First-principles data

rhombohedral bismuth antimonide (BiSb) (R3̄m) by r2SCAN → cell volume V (hexagonal axes, 12 atoms) 412.1 Å³
tetragonal La₂InO₂ (I4/mmm) by r2SCAN → cell volume V (Z = 2) 237.8 Å³, volume per atom 23.78 Å³
triclinic AuGaF₈ (P1̄) by r²SCAN+rVV10 → cell volume V 264.6 Å³, number of atoms in the cell 20, volume per atom 13.23 Å³
trigonal Zn₂EuSb₂ (P3̄m1) by MACE-MPA-0 (machine-learned potential) → cell volume V 134.1 Å³, number of atoms in the cell 5